Computed values

PET-MAD-S 1.6 (machine-learned potential) gives NbWC₂ [#123] a unit cell volume (Z = 1) of 43.28 Å³ and a volume per atom of 10.82 Å³. OFR2 predicts that delafossite AgAlO2 [R-3m] has a unit cell volume (hexagonal axes, 12 atoms) of 131.5 Å³ and a volume per atom of 10.96 Å³.